The 193Ir Mössbauer spectrum of Ir5Pd [Cmmm] was studied in r2SCAN, where its average isomer shift relative to Ir metal equals 0.05 mm/s.
Within r2SCAN, the 193Ir nuclear gamma resonance (NGR) spectrum of orthorhombic Sc3CoIr2 [Cmmm, #65] is found to have an average isomer shift relative to Ir metal of 1.39 mm/s.
The 193Ir Mössbauer spectrum of ErIrSn [P-62m] was studied in r2SCAN, where its average isomer shift relative to Ir metal equals 0.69 mm/s.
Within r2SCAN, the 193Ir nuclear gamma resonance (NGR) spectrum of tetragonal Zr2NbIr9 [P4/mmm, #123] is found to have an average isomer shift relative to Ir metal of 0.60 mm/s.
Within r2SCAN, the 193Ir nuclear gamma resonance (NGR) spectrum of cubic ZrIr7 [Fm-3m, #225] is found to have an average isomer shift relative to Ir metal of 0.20 mm/s.
Within r2SCAN, the 193Ir nuclear gamma resonance (NGR) spectrum of monoclinic FeIr2 [C2/m, #12] is found to have an average isomer shift relative to Ir metal of 0.40 mm/s.
Within r2SCAN, the 193Ir nuclear gamma resonance (NGR) spectrum of orthorhombic La2Rh2Ir3B4 [Fmmm, #69] is found to have an average isomer shift relative to Ir metal of 0.76 mm/s.